First-principles data

| crystal | symmetry | functional | remark | net magnetic moment [μB per formula unit] |
|---|---|---|---|---|
| EuPd2Ag3 | P6322 | PBE+U | another spin order may be lower | 7.1 |
| Hf2N2Se | P-3m1 | DFT-r2SCAN | - | 0.00 |
| Cr4FeAl5 | P4/mmm | DFT-PBEsol | another spin order may be lower | 11.25 |
| Mn5Fe4Pd | P4/mmm | optPBE-vdW | another spin order may be lower | 17.23 |
| Ag31N16S8O16I | P1 | r2SCANh | - | 0.00 |
| lithium cadmium vanadate | I-4 | DFT-r2SCAN | - | 0.00 |
| Cr3N | P6322 | DFT-PBEsol | - | 0.00 |
| NaCaF3 | Im-3 | DFT-r2SCAN | - | 0.00 |
| RuWO5 | P4/mmm | DFT-PBEsol | another spin order may be lower | 1.25 |
| CrIr6Pd | P4/mmm | DFT-r2SCAN | doubtful | 0.27 |
| TiCo2InN | P4/mmm | DFT-HSE06 | another spin order may be lower | 4.00 |
| Sr3PdGe3 | C2/m | r2SCAN+rVV10 | - | 0.00 |